Simulation summary

Within Ziman's formula (on r2SCAN's electron-phonon coupling, with PBEsol's spin-orbit correction), Sc5As2Te4 in P2/m, No. 10 (spin-orbit: if heavy) is found to have a temperature coefficient of the phonon-limited resistivity at 300 K (r2SCAN, with any spin-orbit correction) of 0.376 % per K.